| formula | conventional cell volume, measured |
|---|---|
| DyMo2Al4 (YbMo2Al4 type, I4/mmm, Z = 2) | 241.7 Å³, or 17.27 Å³ per atom |
| Mn2VAl (L21, Fm-3m, Z = 4, 298 K) | 202.7 Å³, or 12.67 Å³ per atom |
| Si (α, cF8, Fd-3m, 8 atoms per cell, 298 K) | 160.2 Å³, or 20.02 Å³ per atom |
| PrInAu2 (Heusler type, Fm-3m, 16 atoms per cell, 298 K, cubic cell doubled relative to CsCl cell) | 351.1 Å³, or 21.95 Å³ per atom |